Calculated properties

## monoclinic KLiCrCl₆ (C2, monoclinic)
r2SCAN+U+rVV10 results
quadrupole coupling size (Li): 0.023 MHz
highest NQR line (Li): 0.012 MHz
field gradient Vzz (Cr): -6.36 ×10²¹ V/m²
field gradient's asymmetry (Cr): 0.02
quadrupole coupling size (Cr): 23.1 MHz
highest NQR line (Cr): 11.5 MHz

## monoclinic CsAgS₃ (C2/c, monoclinic), (001) slab, 10.3 Å slab
DFT (r2SCAN) results
surface energy: 0.15 J/m2

## hexagonal ordered W₀.₇₅Mo₀.₂₅S₂ (P6̄m2, hexagonal)
DFT (r2SCAN) results
rms displacement along one axis (S, 0 K): 4.3 pm
rms displacement along one axis (S, 300 K): 7.2 pm
rms displacement along one axis (Mo, 0 K): 3.1 pm
rms displacement along one axis (Mo, 300 K): 6.3 pm
rms displacement along one axis (W, 0 K): 2.7 pm
rms displacement along one axis (W, 300 K): 6.1 pm

## trigonal Pd₂ScTe₃ (P3̄m1, trigonal)
DFT (r2SCAN) results
volume: 24.5 Å³/atom

## trigonal NaLiCeBr₆ (P3̄1c, trigonal)
r2SCAN+rVV10 results
energy above hull: 4 meV/atom
cohesive energy: 3.53 eV/atom
density: 3.99 g/cm³

## triclinic C₂₆H₁₀F₂N₄S₂ (P1̄, triclinic)
r2SCAN+rVV10 shifted to the HSE06 gap results
onset of direct absorption at 10 per μm: 1.54 eV
efficiency of an ideal solar cell 0.5 μm thick by direct absorption: 24.9 %

## BaPdO3 (P6322)
SevenNet-l3i5 (machine-learned potential) results
lowest optical phonon at the zone centre (negative if imaginary): -59.74 cm⁻¹

## PoO2 (Fm-3m), +1% biaxial strain in the (001) plane
DFT (r2SCAN) results
remark: without LO-TO splitting
highest zone-center phonon frequency: 467 cm-1